First-principles data

Calculations on tetragonal perovskite strontium tin oxide with HSE06 (remark: or more) yield a smallest HSE06-calculated vertical energy difference between the electron band and the next band near the CB edge of 3 eV.